Cd4OS3 (Pmn2_1), N dopant on an O site (N(O))
functional: r²SCAN with HSE06 band edges
emission FWHM at 300 K for hole capture in charge state -1: 0.29 eV

V5CrMn6 (Immm)
functional: r2SCAN
μ_Cr: -3.00 μ_B

RbNaZn2P2 (P-3m1)
functional: HSE06
calculated bandgap: 1.6 eV

NbWSe4 (P-6m2)
functional: r²SCAN+rVV10
calculated bandgap: 0.0 eV

cubic SrTiO3 (Pm-3m), Hf on Sr's site
functional: DD-RSH-CAM
remark: further charges may be stable; The perfect crystal gains by a distortion that a defect or a carrier set off in another calculation, so it is probably unstable at 0 K, and these numbers are for the undistorted form
ε(2+/+) − Ev: 3.70 eV

Mg3CuAu12 (P4/mmm)
functional: r2SCAN
mean net atomic charge of Mg from Bader analysis: 1.65 e
mean net atomic charge of Cu from Bader analysis: 0.40 e
mean net atomic charge of Au from Bader analysis: -0.45 e

Sr2Mg2PdPtSi4 (C222), +2.25% biaxial strain in the (100) plane, other dimensions held
functional: PET-OMat-S (machine-learned potential)
lowest optical-branch frequency at the BZ center (negative for an imaginary mode): 69.19 cm⁻¹

Sn2ZrF8 (C2/m)
functional: rVV10
smallest first-neighbour distance of tin: 2.217 Å
longest Sn–neighbour distance in the first coordination sphere: 2.454 Å

Mo5Si3 on an O-terminated diamond(001) substrate
functional: r²SCAN with HSE06 band edges
remark: this method failed its lab check
n-type Schottky barrier height: 3.04 eV
p-type Schottky barrier height: 2.25 eV

NiCrTe4 (C2/m)
functional: r2SCAN
E_f: -0.3 eV per atom

V4CrSi3 (I4/mcm), in the Mo4CrSi3 lattice
functional: PBEsol
calculated bandgap: 0.0 eV

Ca2Pd2Ga3 (C2/m)
functional: r2SCAN
nearest-neighbour Pd–Ga distance: 2.54 Å
nearest-neighbour Ca–Pd distance: 2.91 Å

12R-Cs2NaAlF6, electron transport
functional: r²SCAN+SOC
Seebeck coefficient at 900 K and a carrier concentration of 1e+18 cm⁻³: -540 μV/K
Seebeck coefficient at 900 K and a carrier concentration of 1e+19 cm⁻³: -343 μV/K
Seebeck coefficient at 900 K and a carrier concentration of 1e+20 cm⁻³: -160 μV/K

film of Mg2Si(111) on MgB4(100)
functional: r²SCAN+rVV10 with HSE06 band edges
barrier height for holes going from the film to the substrate: -0.598 eV
barrier height for electrons going from the substrate to the film: -0.734 eV

wurtzite-stannite Cu2HgGeS4
functional: HSE06
calculated bandgap: 1.2 eV
lab value: band gap = 1.6 eV (high-temperature orthorhombic)

C18H32Cl2CoN12O4 (P-1)
functional: r²SCAN+rVV10
magnetization: 0.053 T

NaCuUSe3 (Cmcm)
functional: r2SCAN
magnitude of ms(U) with SOC: 1.93 μ_B
net spin magnetic moment including spin–orbit interaction: 1.89 μB per formula unit

ScTiAl4 (F-43m)
functional: PBEsol
E_f: -0.4 eV per atom

Hg3BrF (Imm2)
functional: r²SCAN+rVV10
nearest-neighbour Hg–F distance: 2.38 Å
NN Hg–Hg separation: 2.62 Å
nearest-neighbour Hg–Br distance: 2.93 Å

C13H4O2S5 (P-1)
functional: r²SCAN+rVV10
avg. Bader vol. (C): 9.7 Å3
avg. Bader vol. (H): 6.3 Å3
avg. Bader vol. (O): 17.1 Å3
avg. Bader vol. (S): 24.9 Å3

Mg2CdSe3 (Cmc2_1), (100) face
functional: r²SCAN+rVV10
surface energy γ: 0.5 J/m^2

Sr-ended SrHfO3(010) (orthorhombic perovskite structure) with a Tl(0001) overlayer
functional: r²SCAN+rVV10
remark: this method failed a lab check: a work of adhesion's change between two substrates
ideal work of separation: 0.58 J/m^2
work of adhesion (limited to the metal's work of cohesion): 0.58 J/m^2
contact angle θ: 76 degrees

NbMo2S5Se (Cm), isolated sheet, layer count 2
functional: rev-vdW-DF2
remark: doubtful
work function φ: 5.9 eV

α-P3N5 (C2/c), temp. 300 K
functional: r2SCAN
third-order force as a percentage of the second-order force for classical thermal displacements: 11
four-phonon percentage of the total scattering rate of heat-carrying phonons: 26
percentage contribution of tunneling to thermal conductivity: 6

hexagonal Co(0001)/SrCO3(100)
functional: r²SCAN+rVV10
remark: this method failed a lab check: work of separation
ideal work of separation: 0.829 J/m^2

Sc3InN4 (P4/mmm), +1% uniaxial strain along [001]
functional: HSE06
calculated lowest direct bandgap: 1.398 eV

SrMg4Ga2 (Cmmm)
functional: r2SCAN
elastic constant C44: 38.0 GPa
elastic constant C55: 31.9 GPa
elastic constant C66: 35.7 GPa

MgMnN2 (R-3m)
functional: r2SCAN
bulk modulus: 218 GPa

YBi2MnO6 (P1)
functional: HSE06
calculated smallest direct gap: 3.32 eV
calculated band gap with SOC: 3.04 eV

SrCa2Pt2 (P4/mbm)
functional: r2SCAN
CIELAB lightness L*: 76
a* value: -1
color parameter b*: 4
C*ab: 4

PdAuF4 (C2/c), (11-1) face, top layer half a layer of F, then Au
functional: r2SCAN
work function φ: 7.0 eV

YTi2CoIr (I4mm)
functional: r2SCAN
mean net atomic charge of Y from Bader analysis: 1.69 e
mean net atomic charge of Ti from Bader analysis: 1.19 e
mean net atomic charge of Co from Bader analysis: -1.73 e
mean net atomic charge of Ir from Bader analysis: -2.34 e